Calculated properties

Compound  Symmetry  Theory  Remark  Result  measured
BiIn2Se4  P4/nnc, no. 126  r²SCAN+rVV10  -  isochoric heat capacity (50 K) 79.1 J/(mol K); isochoric heat capacity (100 K) 131.6 J/(mol K); isochoric heat capacity (200 K) 161.0 J/(mol K); isochoric heat capacity (298 K) 168.0 J/(mol K); isochoric heat capacity (600 K) 172.9 J/(mol K); isochoric heat capacity (1000 K) 174.3 J/(mol K)  -
Ti2Ge  I4/mcm, no. 140  PBEsol+DMFT  -  electronic heat capacity coefficient γ 4.551 mJ/(mol K²)  -
YWN3  P21/m, no. 11  r2SCAN meta-GGA  -  lowest optical phonon at the zone centre (negative if imaginary) 80.48 cm⁻¹; mean linear thermal expansion coefficient at 300 K 4.131 10⁻⁶/K; mean Grüneisen parameter at 300 K 0.601; heat capacity at constant pressure at 300 K 91.60 J/(mol K); entropy at 298.15 K 99.75 J/(mol K)  -
HfZrC2  P4/mmm, no. 123  PET-OMAD-S (machine-learned potential)  -  lowest optical phonon at the zone centre (negative if imaginary) 163.4 cm⁻¹; mean linear thermal expansion coefficient at 300 K 5.546 10⁻⁶/K; thermal expansion coefficient across the c axis at 300 K 5.517 10⁻⁶/K; thermal expansion coefficient along the c axis at 300 K 5.603 10⁻⁶/K; mean Grüneisen parameter at 300 K 1.465; heat capacity at constant pressure at 300 K 77.16 J/(mol K)  -
Ca3MgFe2(CO3)6  P-1, no. 2  r²SCAN+U  -  isochoric heat capacity (50 K) 72 J/(mol K); isochoric heat capacity (100 K) 213 J/(mol K); isochoric heat capacity (200 K) 378 J/(mol K); isochoric heat capacity (298 K) 468 J/(mol K); isochoric heat capacity (600 K) 618 J/(mol K); isochoric heat capacity (1000 K) 690 J/(mol K)  -
CaPdSn  P-62m, no. 189  r2SCAN meta-GGA  -  energy above hull 38 meV/atom; cohesive energy 3.95 eV/atom; states at Fermi level 0.43 per eV per atom; unenhanced Sommerfeld coefficient 3.03 mJ/(mol K²); density 6.57 g/cm³; formation energy with spin-orbit coupling -0.802 eV/atom  -
germanium-silicon-tellurium-selenium glass (26 at.% Ge, 18 at.% Si, 19 at.% Te and 37 at.% Se)  -  r²SCAN+rVV10  a learned potential made the glass  vibrational entropy at 300 K 4.64 k_B per atom; zero-point energy 31.6 meV/atom  -
CoIr3  I4/mmm, no. 139  PBEsol+DMFT  -  electronic heat capacity coefficient γ 15.724 mJ/(mol K²)  -
TiTa2C3  Immm, no. 71  r2SCAN meta-GGA  -  volume at 300 K 10.90 Å³/atom; density at 300 K 11.32 g/cm³; static bulk modulus 313 GPa; bulk modulus at 0 K 307 GPa; bulk modulus at 300 K 304 GPa; heat capacity at constant pressure at 300 K 111.0 J/(mol K)  -
RhOSe  Pnma, no. 62  PET-MAD, harmonic, on a structure that the potential relaxed and DFT didn't  -  ratio of the lowest phonon gap's upper edge to its lower (1 if there is no gap) by a learned potential 1.09; zero-point energy by a learned potential 51.4 meV per atom; vibrational entropy at 298 K by a learned potential 70.2 J/(mol K)  -
La2Fe14B  P42/mnm, no. 136  r2SCAN meta-GGA  -  energy above hull 39 meV/atom; cohesive energy 4.67 eV/atom; states at Fermi level 0.45 per eV per atom; unenhanced Sommerfeld coefficient 18.0 mJ/(mol K²); density 7.43 g/cm³  density = 7.4 g/cm³
Ti2CuAl3  P2/m  PBEsol+DMFT  -  electronic heat capacity coefficient γ 8.898 mJ/(mol K²)  -
PaIrPd2  P4/mmm, no. 123  r2SCAN meta-GGA  -  energy above hull 0.0 meV/atom; cohesive energy 6.27 eV/atom; states at Fermi level 0.21 per eV per atom; unenhanced Sommerfeld coefficient 1.96 mJ/(mol K²); density 15.35 g/cm³; formation energy with spin-orbit coupling -0.872 eV/atom  -
Mg7Pd2Zn2  C2/m, no. 12  r2SCAN meta-GGA  -  energy above hull 11 meV/atom; cohesive energy 2.45 eV/atom; states at Fermi level 0.28 per eV per atom; unenhanced Sommerfeld coefficient 7.2 mJ/(mol K²); density 4.27 g/cm³  -
RbYCuSe3  P21/m, no. 11  r²SCAN+rVV10  -  energy above hull 53 meV/atom; cohesive energy 4.27 eV/atom; states at Fermi level 0.60 per eV per atom; unenhanced Sommerfeld coefficient 8.40 mJ/(mol K²); density 4.65 g/cm³  -
Na5Tb4Si4O16F  I-4  r²SCAN, quasi-harmonic to first order, at constant pressure, with the electrons' part, if any  -  heat capacity at constant pressure at 300 K by r2SCAN 564 J/(mol K)  -
Zr2CO  R-3m, no. 166  DFT (PBEsol)  -  lowest optical phonon at the zone centre (negative if imaginary) 182.9 cm⁻¹; mean linear thermal expansion coefficient at 300 K 6.938 10⁻⁶/K; thermal expansion coefficient across the c axis at 300 K 6.991 10⁻⁶/K; thermal expansion coefficient along the c axis at 300 K 6.832 10⁻⁶/K; mean Grüneisen parameter at 300 K 1.664; heat capacity at constant pressure at 300 K 81.20 J/(mol K)  -
LaPt5Ge2  Immm, no. 71  r2SCAN meta-GGA  -  energy above hull 30 meV/atom; cohesive energy 5.79 eV/atom; states at Fermi level 0.45 per eV per atom; unenhanced Sommerfeld coefficient 8.40 mJ/(mol K²); density 14.7 g/cm³; formation energy with spin-orbit coupling -0.741 eV/atom  -
La4Ni3Bi8  P-4m2, no. 115  r²SCAN+rVV10  -  energy above hull 18 meV/atom; cohesive energy 4.16 eV/atom; states at Fermi level 0.62 per eV per atom; unenhanced Sommerfeld coefficient 22.1 mJ/(mol K²); density 9.69 g/cm³; formation energy with spin-orbit coupling -0.677 eV/atom  -
ScZrCoZn  P4mm, no. 99  PBEsol+DMFT  -  electronic heat capacity coefficient γ 14.580 mJ/(mol K²)  -
MnRh4Zn5  C2/m, no. 12  r2SCAN meta-GGA  -  energy above hull 10 meV/atom; cohesive energy 3.67 eV/atom; states at Fermi level 0.21 per eV per atom; unenhanced Sommerfeld coefficient 5.0 mJ/(mol K²); density 9.77 g/cm³  -
GeSb2O5  Cmc21, no. 36  a learned potential, harmonic, on a structure that the potential relaxed and DFT didn't  -  ratio of the lowest phonon gap's upper edge to its lower (1 if there is no gap) by a learned potential 1.11; zero-point energy by a learned potential 65.6 meV per atom; vibrational entropy at 298 K by a learned potential 176.8 J/(mol K)  -
La5IrAg2  Pbam  r2SCAN meta-GGA  -  energy above hull 26 meV/atom; cohesive energy 4.46 eV/atom; states at Fermi level 1.05 per eV per atom; unenhanced Sommerfeld coefficient 19.76 mJ/(mol K²); density 7.56 g/cm³; formation energy with spin-orbit coupling -0.388 eV/atom  -
niobium trisulfide-HP (NbS3)  P21/m, no. 11  r²SCAN+rVV10  -  vibrational entropy (50 K) 5.6 J/(mol K); vibrational entropy (100 K) 22.4 J/(mol K); vibrational entropy (200 K) 62.4 J/(mol K); vibrational entropy (298 K) 94.8 J/(mol K); vibrational entropy (600 K) 159.2 J/(mol K); vibrational entropy (1000 K) 208.8 J/(mol K)  -